DFT results

compound  symmetry  functional  remark  result
C2H9FeNO7P2  P-1  HSE  -  theoretical smallest valence-to-conduction band separation at the same k-point 4.22 eV
Sc3SbGa4O12  P2  GGA-PBEsol  -  hole effective mass mh* harmonically averaged over directions 1.712 m_0; G_VRH 53.96 GPa; VRH Young's modulus 140.1 GPa; highest zone-center phonon frequency of the computed cell 753.2 cm⁻¹; Poisson's ratio νH in the Hill approximation 0.298; longitudinal wave velocity of the polycrystalline aggregate 6.087 km s⁻¹
intermetallic Co5PdPt2  I4/mmm  r²SCAN  -  saturation magnetization 1.27 T; DOS spin polarization at EF -70 %
ordered BaTe0.75S0.25  Pmmm  r2SCAN+rVV10 shifted to the HSE06 gap  -  long-wavelength index of refraction 2.29; high-frequency relative permittivity 5.24; real refractive index (589 nm) 2.49; long-wavelength birefringence 0.006; optical birefringence at 589 nm 0.012; direct absorption onset at α = 1 μm⁻¹ 2.61 eV
ZnCdTeSe  I212121  r2SCAN + SOC  The undoped crystal's own electrons and holes change the coefficient by 10 μV/K or more up to 10¹⁸ per cm³ at 900 K, and the second set's often at heavier doping and lower temperature too. Those values hang on the gap, and on giving electrons and holes the same relaxation time. r2SCAN usually makes a gap too narrow. HSE06 gives these bands a gap of 1.41 eV  σaa/τ at zero doping and T = 600 K 0.00017 ×10¹⁸ per Ω m s; σaa/τ at zero doping and T = 900 K 0.0086 ×10¹⁸ per Ω m s; σb/τ (undoped, 600 K) 0.00018 ×10¹⁸ per Ω m s; σb/τ (undoped, 900 K) 0.0087 ×10¹⁸ per Ω m s; intrinsic c-axis conductivity normalised by the relaxation time τ at 600 K 0.00018 ×10¹⁸ per Ω m s; intrinsic c-axis conductivity normalised by the relaxation time τ at 900 K 0.0088 ×10¹⁸ per Ω m s
intermetallic Sc4Rh2PtZn  R-3m  r²SCAN  -  Sc 3d PDOS per atom integrated over occupied states 1.9; barycentre of the filled part of the Sc 3d band referenced to the Fermi energy -2.47 eV; Rh 4d PDOS per atom integrated over occupied states 8.4; barycentre of the filled part of the Rh 4d band referenced to the Fermi energy -2.73 eV; Pt 5d PDOS per atom integrated over occupied states 9.0; barycentre of the filled part of the Pt 5d band referenced to the Fermi energy -4.14 eV
LiLaC2N4  P21/m  r²SCAN  -  bulk elastic modulus 82 GPa
silicon(001) contacted by platinum silicide, with segregated Sr  -  r²SCAN  -  interface energy 0.45 J m⁻²